crystal & space group & case & theory & remark & result \\
\hline
BaSr2Ir & Cmcm & - & r2SCAN+rVV10 & - & unscreened free-electron (Drude) plasma energy 2.48 eV; smallest principal value of unscreened ħω_p 2.19 eV; energy of the lowest-lying plasmon 9.39 eV; solar absorptance of an opaque sample 52 %; luminous transmittance T_lum for a 10 nm thin film 36 %; energy width ΔE of the hyperbolic window 0.00 eV \\
LaAg4Cd8 & I4/mcm & - & GGA-PBEsol & - & mean atomic volume 21.4 Å³ per atom \\
C₅H₆N₁₀O & P-1, no. 2 & - & r2SCAN+rVV10 shifted to the HSE06 gap & - & n∞ 1.85; electronic dielectric constant 3.44; n(589 nm) 1.92; birefringence in the long-wavelength limit 0.560; Δn at 589 nm 0.640; Abbe number Vd 15 \\
Sr₄RhO₆ & R-3c, no. 167 & (10-11) slab, top layer O, then 2 Sr and, on the other side, top layer Sr, then 2 O & r²SCAN & - & average surface energy 1.16 J/m2; mean direction-averaged surface stress (tensile positive) 0.4 N/m \\
C7H10N2O2 & P-1 & - & r2SCAN+rVV10 & - & hull distance 112 meV per atom; E_coh 4.75 eV atom⁻¹; D_calc 1.50 g/cc \\
HfZnAl & Imma, no. 74 & - & r²SCAN & the magnetic order is undecided & maximum local magnetic moment 0.21 Bohr magnetons; magnetization 0.00 T; unsigned degree of spin polarisation at EF 0.00 %; energy of the lowest non-ferromagnetic order relative to the ferromagnetic state -3 meV per magnetic atom \\
F-43m BeTe(100) on P-4m2 Ga2AsP(001) [zincblende (100)], fit 4 & - & - & r2SCAN+rVV10 & - & smallest atom-to-atom distance between the two slabs 2.16 Å \\
CdMg₄SSe₄ & Imm2, no. 44 & - & HSE & - & calculated energy gap 3.09 eV \\